Calculated properties

When arsenic replacing selenium in RbAgSe4 (space group #19) (at (0.14, 0.36, 0.82) on Wyckoff site 4a, growth optimized to form this defect) is calculated with r2SCAN+rVV10 with HSE06 band edges, the formation energy (EF = Eg/2) is 0.90 eV.
We ran r2SCAN with HSE06 band edges on I on Se's site in ternary skutterudite Rh2Ge3Se3 (space group R-3) (site 18f at 0.02 0.19 0.33, in the growth that favours it most) and found that its formation energy (EF = Eg/2) is 2.15 eV.
We ran r2SCAN with HSE06 band edges on Al on Mg's site in MgSn2O3 (space group Pnma) (in the growth that favours it most) (remark: further charges may be stable) and found that its formation energy (EF = Eg/2) is 0.87 eV.
When sulfur on the tungsten site in tungsten sulfide selenide (WSeS) (space group #187) (Wyckoff position 1d (1/3, 2/3, 0.5), most favorable growth conditions for the defect) is calculated with r2SCAN+rVV10 with HSE06 band edges, the formation energy (EF = Eg/2) is 3.79 eV.
When nitrogen replacing phosphorus in Ca5P8 (space group #12) (most favourable growth environment for this defect, position 4i, (x, y, z) = (0.28, 0, 0.74)) is calculated with r2SCAN with HSE06 band edges, the formation energy (EF = Eg/2) is 0.94 eV.
When a missing tin atom in Ag2HgSnTe2S2 (space group #5) (growth conditions giving the lowest defect formation energy) is calculated with r2SCAN+rVV10 with HSE06 band edges (remark: further charges may be stable), the formation energy (EF = Eg/2) is 1.33 eV.
We ran r2SCAN with HSE06 band edges on a nitrogen self-interstitial in ordered In0.5Al0.5N (space group #33) (atomic chemical potentials pinned by the products of host decomposition) and found that its formation energy (EF = Eg/2) is 3.61 eV.
When C on Sb's site in Zr2Pt2GaSb (space group I-42d) (in the growth that favours it most) is calculated with r2SCAN with HSE06 band edges, the formation energy (EF = Eg/2) is 5.05 eV.
When Fe on Al's site in Al4SnSe7 (space group Pc) (site 2a at 0.5 0.07 0.0, in the growth that favours it most) is calculated with r2SCAN+rVV10 with HSE06 band edges (remark: further charges may be stable), the formation energy (EF = Eg/2) is 0.35 eV.
When In on Cd's site in Mg2Cd3TeS4 (space group I-4m2) (site 4e at 0 0 0.19, in the growth that favours it most) is calculated with r2SCAN+rVV10 with HSE06 band edges (remark: further charges may be stable), the formation energy (EF = Eg/2) is 0.08 eV.
When phosphorus replacing silicon in Cu2BeSiS4 (space group #121) (growth conditions giving the lowest defect formation energy) is calculated with r2SCAN with HSE06 band edges, the formation energy (EF = Eg/2) is 2.79 eV.
We ran r2SCAN with HSE06 band edges on the hydrogen interstitial in CuBSe2 (space group #33) (growth conditions giving the lowest defect formation energy) and found that its formation energy (EF = Eg/2) is 1.00 eV.
We ran r2SCAN with HSE06 band edges on a missing oxygen atom in Ca2Zr3O8 (space group #12) (most favourable growth environment for this defect, position 4i, (x, y, z) = (0.4, 0, 0.57)) (remark: further charges may be stable) and found that its formation energy (EF = Eg/2) is -0.90 eV.
When C on O's site in Ba2BiO4 (space group P1) (site 1a at 0.17 0.15 0.84, in the growth that favours it most) is calculated with r2SCAN with HSE06 band edges (remark: further charges may be stable), the formation energy (EF = Eg/2) is 6.49 eV.
We ran r2SCAN+rVV10 with HSE06 band edges on lithium replacing mercury in HgCd2S3 (space group #9) (growth conditions giving the lowest defect formation energy) and found that its formation energy (EF = Eg/2) is 0.39 eV.
We ran r2SCAN with HSE06 band edges on a missing oxygen atom in Pb4O(BO3)(PO4) (space group #14) (Wyckoff 4e, fractional coordinates (0.21, 0.72, 0.16), defect formation energy minimized over allowed chemical potentials) (remark: further charges may be stable) and found that its formation energy (EF = Eg/2) is 0.64 eV.
We ran r2SCAN with HSE06 band edges on Mg vacancy in Mg8B5N10I (space group Imma) (site 8i at 0.2 0.25 0.03, in the growth that favours it most) and found that its formation energy (EF = Eg/2) is 4.64 eV.
When carbon replacing gallium in RuGa3 (space group #136) (4c site at fractional coordinates (0, 0.5, 0), growth optimized for forming this defect) is calculated with r2SCAN with HSE06 band edges (remark: further charges may be stable), the formation energy (EF = Eg/2) is 3.05 eV.
We ran r2SCAN with HSE06 band edges on Li on Cd's site in CdZn4Se5 (space group R3m) (in the growth that favours it most) (remark: further charges may be stable) and found that its formation energy (EF = Eg/2) is -0.18 eV.
We ran r2SCAN with HSE06 band edges on K on Cs's site in CsBF4 (space group Pnma) (in the growth that favours it most) and found that its formation energy (EF = Eg/2) is 0.22 eV.
When Cl on O's site in O1-NiO2 (space group P-3m1) (in equilibrium with the phases into which the crystal would decompose) is calculated with r2SCAN+rVV10 with HSE06 band edges, the formation energy (EF = Eg/2) is 2.08 eV.
We ran r2SCAN with HSE06 band edges on Al on Mg's site in Li2MgSi (space group P-43m) (site 3c at 0 0.5 0.5, in the growth that favours it most) and found that its formation energy (EF = Eg/2) is 0.32 eV.
When terbium replacing indium in stannite CuZn2InS4 (space group #121) (growth conditions giving the lowest defect formation energy) is calculated with r2SCAN with HSE06 band edges, the formation energy (EF = Eg/2) is 1.06 eV.
When fluorine replacing oxygen in Y3ScO6 (space group #206) (growth conditions giving the lowest defect formation energy) is calculated with r2SCAN with HSE06 band edges, the formation energy (EF = Eg/2) is -1.58 eV.